DFT results

Task: estimate the r2SCAN result for Na2CdCl4 in Imma.
Answer: volume of the unit cell (Z = 4) 731.1 Å³ and volume per atom 26.11 Å³

Task: estimate the PBE result for Cs2CuF5 in I4/mmm.
Answer: volume of the unit cell (Z = 4) 720.0 Å³

Task: estimate the r2SCAN+rVV10 result for TaNi2Ga in P4/mmm.
Answer: volume of the unit cell (Z = 1) 51.20 Å³

Task: estimate the HSE03 result for MgBeSi2AsP3 in P1.
Answer: volume of the unit cell (8 atoms) 153.8 Å³

Task: estimate the r2SCAN result for ordered In0.4Ga0.6As in C2.
Answer: volume of the unit cell (20 atoms) 497.8 Å³ and volume per atom 24.89 Å³

Q: What does r2SCAN give for BaMgAsF in P4/nmm?
A: The volume of the unit cell is 185.8 Å³ and the number of atoms in the cell is 8.

Q: What does SevenNet-l3i5 (machine-learned potential) give for Cr2B3 in Cmcm?
A: The volume of the unit cell is 157.3 Å³ and the number of atoms in the cell is 20.

Task: estimate the r2SCAN+U result for BaV4O10 in P-1.
Answer: volume of the unit cell (Z = 2) 403.8 Å³

Q: What does SevenNet-l3i5+D3(BJ) (machine-learned potential) give for Sc2Cu2S2TeSe in Cm?
A: The volume of the unit cell is 318.5 Å³ and the number of formula units Z is 2.

Q: What does r2SCAN give for Sc2IrO6 in P42/mnm?
A: The volume of the unit cell is 210.1 Å³, the number of formula units Z is 2 and the volume per atom is 11.67 Å³.

Task: estimate the r2SCAN+D3(BJ) result for W2ReS5Te in Cm.
Answer: volume of the unit cell 350.8 Å³ and number of atoms in the cell 18

Q: What does r2SCAN give for Zr4MnZn3 in P4/mmm?
A: The volume of the unit cell is 147.9 Å³ and the number of formula units Z is 1.